C₆H₈Mn₃O₁₀P₂ (P2₁/c, no. 14); r2SCAN+rVV10; mean Bader basin volume (Mn) 11.3 Å³; mean Bader basin volume (H) 6.5 Å³; mean Bader basin volume (C) 8.1 Å³; mean Bader basin volume (P) 3.5 Å³; mean Bader basin volume (O) 16.4 Å³
CuScSnTe₃ (Pnma, no. 62); r2SCAN+rVV10; hole mass (along b) 0.27 m_e; hole mass (along c) 0.80 m_e; hole mass (along a) 0.91 m_e
TlCeO(PO4) (C2/c); HSE06; calculated band gap 3.00 eV
V₂TaSn (Cmcm, no. 63), (001) in-plane biaxial strain of -2.25%; PBEsol; lowest optical phonon at the zone centre (negative if imaginary) 85.80 cm⁻¹
KLuO₂ (P6₃/mmc, no. 194), external pressure of 20 GPa; MACE-MPA-0 (machine-learned potential); volume 13.3 Å³/atom
P6/mmm AlB2(10-12) on P42/mnm GeO2(110); r2SCAN+rVV10; shortest distance across 1.71 Å; interface dipole -1.69 eV
In₂SiO₅ (P1̄, no. 2); r2SCAN; density 5.71 g/cm³; energy above competing phases 29 meV/atom; cohesive energy 5.23 eV/atom
NbRuP (Pnma, no. 62); r2SCAN; formation energy -0.93 eV/atom
AgVCl₆ (R3̄, no. 148); r2SCAN with spin–orbit coupling; valence spin splitting 0.00 meV; valence spin splitting coefficient α 0.00 eV Å; conduction spin splitting 0.00 meV; conduction spin splitting coefficient α 0.00 eV Å
YAuAl₃ (Pnma, no. 62); r2SCAN; states at the Fermi level 0.28 per eV per atom
Ba₃Sr₃Mo₂N₈ (P2₁2₁2₁, no. 19); r2SCAN; nearest neighbours (Mo–N) 1.86 Å; nearest neighbours (Sr–N) 2.54 Å; nearest neighbours (Ba–N) 2.68 Å
CsCu2IBrCl (P21/m); r2SCAN+rVV10; mean Bader charge (Cs) 0.85 e; mean Bader charge (Cu) 0.45 e; mean Bader charge (I) -0.38 e; mean Bader charge (Br) -0.67 e; mean Bader charge (Cl) -0.70 e
Ta₄CoSi (I422, no. 97), +0.8% uniaxial deformation along [110]; PET-OMat-S (machine-learned potential); lowest optical phonon at the zone centre (negative if imaginary) 71.72 cm⁻¹
Nb₈W (I4/mmm, no. 139); r2SCAN; reflectance (450 nm) 58 %; reflectance (550 nm) 55 %; reflectance (633 nm) 57 %; reflectance (650 nm) 57 %
Pb₄SnTe₅ (R3̄m, no. 166), (0001) in-plane biaxial strain of -3%, no out-of-plane cell relaxation; PBEsol (remark: without LO-TO splitting); highest zone-center phonon frequency 141 cm-1
Sr2RhPt3As4 (P-4m2); r2SCAN; unscreened plasma energy of free electrons 4.00 eV; least unscreened plasma energy over polarisations 2.29 eV; lowest plasmon 15.28 eV; plasmonic quality −ε1/ε2 at 633 nm 0.40; sunlight absorbed by an opaque piece 45 %; daylight through a 10 nm film 40 %
LaY2ScS4 (P2/m); r2SCAN; shear modulus 44.2 GPa; Young's modulus 115 GPa; Poisson ratio 0.30; density 4.74 g/cm³; hydrostatic bulk modulus 94.5 GPa; universal anisotropy index 2.8
K₄GdNp₃O₁₂ (Im3̄m, no. 229); r2SCAN; nearest neighbours (Np–O) 1.99 Å; nearest neighbours (Gd–O) 2.29 Å; nearest neighbours (K–O) 3.03 Å
BaPdCl4 (Pbcn); r2SCAN+rVV10; hole mass (along c) 1.2 m_e; hole mass (along b) 23 m_e; hole mass (along a) 24 m_e
KIrSe2 (R-3m); HSE06; lowest optical phonon at the zone centre (negative if imaginary) 96.71 cm⁻¹
Ca₂Au₄AlSi₃ (P4̄m2, no. 115); r2SCAN; nearest neighbours (Au–Si) 2.44 Å; nearest neighbours (Au–Al) 2.56 Å; nearest neighbours (Ca–Si) 3.20 Å
Dy₅Au₂Sb (I4/mcm, no. 140); r2SCAN; electrons per atom (filled shells, Dy 5d) 2.1; band centre from the Fermi level (filled shells, Dy 5d) -1.94 eV; electrons per atom (filled shells, Au 5d) 9.5; band centre from the Fermi level (filled shells, Au 5d) -5.24 eV; electrons per atom (filled shells, Sb 5s) 1.5; band centre from the Fermi level (filled shells, Sb 5s) -9.81 eV
rhombohedral Sb₂Te₃ (R3̄m, no. 166); r2SCAN with spin–orbit coupling (remark: The undoped crystal's own electrons and holes change the coefficient by 10 μV/K or more up to 10¹⁸ per cm³ at 300 K, up to 10¹⁹ at 600 K and up to 10²⁰ at 900 K, and the second set's often at heavier doping and lower temperature too. Those values hang on the gap, and on giving electrons and holes the same relaxation time. r2SCAN usually makes a gap too narrow. HSE06 gives these bands a gap of 0.04 eV); undoped Seebeck coefficient (600 K) 51 μV/K; undoped Seebeck coefficient (900 K) 38 μV/K
WRhIr2 (Ama2); r2SCAN; interband ε2 (0.5 eV) 57; interband ε2 (0.75 eV) 48; interband ε2 (1 eV) 36; interband ε2 (1.25 eV) 33; interband ε2 (1.5 eV) 29; interband ε2 (2 eV) 36
Zr₂SeS₃ (Pmn2₁, no. 31); r2SCAN+rVV10; field gradient Vzz (Se) 0.76 ×10²¹ V/m²; field gradient's asymmetry (Se) 0.45
TaC (R3̄m, no. 166), (011̄5) surface plane; r2SCAN; work function 3.34 eV; vs lab value: TaC (Fm-3m): work function 3.93 eV (298 K)
CeIr₂Ge₂ (P4/nmm, no. 129); r2SCAN; plasma frequency 3.36 eV; rms Fermi velocity 3.32 ×10⁵ m/s; resistivity times mean free path 17.5 ×10⁻¹⁶ Ω m²; lowest plasma frequency 1.83 eV; highest plasma frequency 3.90 eV; resistivity times mean free path along best axis 13.2 ×10⁻¹⁶ Ω m²
WMo₆Cr (P4/mmm, no. 123); r2SCAN; unscreened plasma energy of free electrons 5.39 eV; lowest plasmon 10.97 eV; sunlight absorbed by an opaque piece 34 %; daylight through a 10 nm film 13 %; width of hyperbolic range 0.00 eV; mean interband ε2 from 800 to 2500 nm 67
FeWO₄ (Pbcn, no. 60); r2SCAN+U; formation energy -2.00 eV/atom; vs lab value: FeWO4 (P2/c): formation enthalpy -276 kcal/mol (298 K)
beta-CeZnPO, at a temperature of 600 K; r2SCAN; cubic forces at classical thermal displacements percent of harmonic 26; four phonon percent of heat carrying phonons scattering 10; tunnelling percent of conductivity 6
Rb₂RaBr₄ (I4̄2d, no. 122); r2SCAN+rVV10; electrons per atom (filled shells, Rb 4p) 6.0; band centre from the valence band top (filled shells, Rb 4p) -8.94 eV; electrons per atom (filled shells, Br 4p) 5.8; band centre from the valence band top (filled shells, Br 4p) -0.84 eV
Zr₂N₂Se (P6₃/mmc, no. 194); r2SCAN; density 6.27 g/cm³; energy above competing phases -155 meV/atom; cohesive energy 6.59 eV/atom